Simulation summary

AMSET (on HSE06's bands) predicts that LaTeI [Pnma] (wavelength: 193, thickness: 2000, diameter: 50, bias: 3, gap: HSE06, bands: hse06) has a mobility of electrons in the photodiode of 27.6 cm²/(V s) and a mobility of holes in the photodiode of 7.0 cm²/(V s).

AMSET (on HSE06's bands) gives Y₂MgCS₂ [P-3m1] (wavelength: 850, thickness: 600, diameter: 5, bias: 1.2, gap: HSE06, bands: hse06) a mobility of electrons in the photodiode of 142.6 cm²/(V s) and a mobility of holes in the photodiode of 18.6 cm²/(V s).